First-principles data

GeGa2Te4 (I-4m2)
functional: PET-OMat-S (machine-learned potential)
conventional cell volume: 399.4 Å³
number of atoms in the cell: 14
volume per atom: 28.53 Å³

CsCuRu2O8 (R-3, rhombohedral)
functional: r2SCAN
conventional cell volume (hexagonal axes): 608.8 Å³
number of formula units Z: 3
volume per atom: 16.91 Å³

La2S3 (C2/m, monoclinic)
functional: PBEsol
conventional cell volume: 610.2 Å³
number of formula units Z: 4
volume per atom: 30.51 Å³

MgIr5Be2B2 (Cmmm, orthorhombic)
functional: PBEsol
conventional cell volume: 236.8 Å³
number of formula units Z: 2

Cr2Os (Fd-3m, cubic)
functional: PBEsol
conventional cell volume: 286.6 Å³
number of atoms in the cell: 24
volume per atom: 11.94 Å³

ZrO2 (P42/nmc)
functional: LDA
conventional cell volume: 65.08 Å³
number of formula units Z: 2

CoAgTe4 (P2/m, monoclinic)
functional: BEEF-vdW
conventional cell volume (6 atoms): 159.5 Å³
volume per atom: 26.58 Å³

Y3LaO6 (R-3, rhombohedral)
functional: r2SCAN
conventional cell volume (hexagonal axes, Z = 6): 949.9 Å³

TaWMoC3 (R3, rhombohedral)
functional: HSE12s
conventional cell volume (hexagonal axes): 189.4 Å³
number of formula units Z: 3

HfSnO4 (I4_1/amd, tetragonal)
functional: PET-OMat-S (machine-learned potential)
conventional cell volume (24 atoms): 317.7 Å³

ZrIn3 (Fmmm, orthorhombic)
functional: r2SCAN+SOC
conventional cell volume: 357.7 Å³
number of formula units Z: 4

half-Heusler VFeSb
functional: r2SCAN
conventional cell volume: 200.9 Å³
number of formula units Z: 4

BaCuSn3 (I4mm, tetragonal)
functional: optPBE-vdW
conventional cell volume: 279.6 Å³
number of formula units Z: 2

YB6 (Pm-3m, cubic)
functional: PET-OMAD-S (machine-learned potential)
conventional cell volume (Z = 1): 67.71 Å³
volume per atom: 9.672 Å³

SnO2 (P4_2/nmc, tetragonal)
functional: PET-OMAD-S (machine-learned potential)
conventional cell volume: 68.59 Å³
number of atoms in the cell: 6

Cs2TlAs (P21/m)
functional: r2SCAN
conventional cell volume: 332.2 Å³
number of atoms in the cell: 8
volume per atom: 41.52 Å³